Calculated properties

## Sc6CoBi2 (P-62m, no. 189), (10-10)-oriented surface
DFT-r2SCAN results
remark: on (10−10), next to Sc
r2SCAN activation energy for dissociation of adsorbed NH3: 0.58 eV
r2SCAN energy of NH3 fragments coadsorbed on neighboring sites: -2.97 eV
r2SCAN transition-state energy for NH3 dissociation: -0.401 eV

## LiLaAuGe2 (I-4m2, no. 119), (103)-oriented surface
DFT-r2SCAN results
remark: on the AuGe side of (103), N next to La, H to Ge and La
r2SCAN activation energy for dissociation of adsorbed NH3: 1.30 eV
r2SCAN E_act for surface dissociation of NH3 (gas-phase initial state): 0.35 eV
r2SCAN energy of NH3 fragments coadsorbed on neighboring sites: -0.04 eV
r2SCAN transition-state energy for NH3 dissociation: 0.355 eV

## Ti8CN3 (Cmmm), (010) surface
DFT-r2SCAN results
remark: on (010), next to Ti
r2SCAN activation energy for dissociation of adsorbed NH3: 0.34 eV
r2SCAN transition-state energy for NH3 dissociation: -0.849 eV
r2SCAN energy of NH3 fragments coadsorbed on neighboring sites: -3.43 eV